{"compound": "1T-TiTe₂", "system": "under uniaxial strain of -0.5% in the [112̄0] direction", "method": "HISS", "density of states within about 0.2 eV of the Fermi energy [states/eV per atom]": 0.242, "mean carrier speed at the Fermi energy [10⁵ m/s]": 4.650}
{"compound": "CdCs₃Br₅", "space_group": "I4/mcm, tetragonal", "system": "holes", "method": "HSE06 + spin-orbit coupling", "remark": "The holes are so heavy that they may hop rather than move in bands, which the calculation assumes", "Seebeck coefficient (1e+18 cm⁻³ doping, 600 K) [μV/K]": 764, "Seebeck coefficient (1e+19 cm⁻³ doping, 600 K) [μV/K]": 566, "Seebeck coefficient (1e+20 cm⁻³ doping, 600 K) [μV/K]": 367, "Seebeck coefficient (1e+21 cm⁻³ doping, 600 K) [μV/K]": 162}